compound; space group; functional; result
tetragonal Mg1 Pt2 Sb2 Ti1; #122; r2SCAN+rVV10; volume of the unit cell (24 atoms) 481.7 Å³
orthorhombic Al1 As2 Cu1 Sn1; #47; SevenNet-l3i5 (machine-learned potential); "volume of the unit cell 119.9 Å³; number of atoms in the cell 5"
rhombohedral Hf1 Na2 Te3; #148; r2SCAN+rVV10; "volume of the unit cell (hexagonal axes, 36 atoms) 1052 Å³; volume per atom 29.23 Å³"
tetragonal Ag1 Bi1 O2 Pb1 Te1; #129; r2SCAN+rVV10; "volume of the unit cell (Z = 2) 245.2 Å³; volume per atom 20.43 Å³"
monoclinic Mo1 P4 Ta1 W2; #5; GGA-PBEsol; volume of the unit cell (16 atoms) 232.1 Å³
orthorhombic Ir1 Pt1 Tc1; #63; GGA-PBEsol; volume of the unit cell (Z = 4) 171.2 Å³
corundum-type indium oxide; -; GGA-PBEsol; "volume of the unit cell (hexagonal axes) 379.9 Å³; number of atoms in the cell 30"
Ni7GaP2; I4/mmm; r2SCAN+rVV10; "volume of the unit cell 226.1 Å³; number of atoms in the cell 20"
monoclinic In1 Li1 Se3 Zr1; #11; GGA-PBEsol; "volume of the unit cell (Z = 2) 285.2 Å³; volume per atom 23.77 Å³"
tetragonal bismuth antimonate; #115; GGA-PBEsol; volume of the unit cell (6 atoms) 76.47 Å³
CuCd2GaTe4; I-42m; PET-MAD-S 1.6 (machine-learned potential); "volume of the unit cell 497.8 Å³; number of formula units Z 2; volume per atom 31.11 Å³"
ScBiMn2O6; R3; GGA-PBEsol; "volume of the unit cell (hexagonal axes) 340.5 Å³; number of formula units Z 3"
hexagonal Fe1 O5 Sc1 Zn2; #194; r2SCAN+U; "volume of the unit cell (18 atoms) 207.7 Å³; volume per atom 11.54 Å³"
monoclinic Mg1 Pb2 Sn1 Te4; #10; r²SCAN; volume of the unit cell (Z = 1) 257.1 Å³
tetragonal Mg1 Pd5 Te1; #123; GGA-PBEsol; volume of the unit cell (7 atoms) 116.0 Å³
rhombohedral ordered In₀.₅Ga₀.₅F₃; #148; HSE; volume of the unit cell (hexagonal axes, 24 atoms) 336.0 Å³